Formula	Space group	System	Method	Remark	Result
MoSi2-type PdTi2	-	+0.75% biaxial strain in the (110) plane	HSE06	-	wavenumber of the lowest-lying optical phonon at the Brillouin zone centre (negative if imaginary) 143.9 1/cm
GeTl2Se2O8	R-3m	-	r2SCAN	-	wavenumber of the lowest-lying optical phonon at the Brillouin zone centre (negative if imaginary) -89.92 1/cm; direction-averaged optical dielectric constant 4.130; directionally averaged long-wavelength refractive index 2.032; birefringence (ne − no) -0.028
CsK2SbO4	I-42m	at 5 GPa	PBEsol	-	wavenumber of the lowest-lying optical phonon at the Brillouin zone centre (negative if imaginary) 74.32 1/cm; direction-averaged optical dielectric constant 3.056; directionally averaged long-wavelength refractive index 1.748; birefringence (ne − no) -0.010
orthorhombic InMgRu	Pmmm	-	r2SCAN	-	wavenumber of the lowest-lying optical phonon at the Brillouin zone centre (negative if imaginary) 126.0 1/cm
triclinic BeCsF5Mg	P1	-	PET-MAD-S 1.6 (machine-learned potential)	-	wavenumber of the lowest-lying optical phonon at the Brillouin zone centre (negative if imaginary) 38.01 1/cm
monoclinic O8PbSi2Sn	C2/m	-	r2SCAN	-	wavenumber of the lowest-lying optical phonon at the Brillouin zone centre (negative if imaginary) 96.42 1/cm
Ti2FePt9	P4/mmm	-	EAM (force field)	not the ground state	wavenumber of the lowest-lying optical phonon at the Brillouin zone centre (negative if imaginary) 52.12 1/cm
monoclinic AsGa3PSb	Cm	-	PBEsol	-	wavenumber of the lowest-lying optical phonon at the Brillouin zone centre (negative if imaginary) 40.43 1/cm
monoclinic Cu4La3Ru2	C2/m	-	MACE-MPA-0 (machine-learned potential)	-	wavenumber of the lowest-lying optical phonon at the Brillouin zone centre (negative if imaginary) 37.09 1/cm
Sc5Cu4Al	P4/mmm	-	PBEsol	-	wavenumber of the lowest-lying optical phonon at the Brillouin zone centre (negative if imaginary) 67.45 1/cm
tetragonal Cu2LaO2ScTe2	P4mm	-	r2SCAN	-	wavenumber of the lowest-lying optical phonon at the Brillouin zone centre (negative if imaginary) 33.10 1/cm
monoclinic LiS2	P21/c	-	r2SCAN	-	wavenumber of the lowest-lying optical phonon at the Brillouin zone centre (negative if imaginary) -78.86 1/cm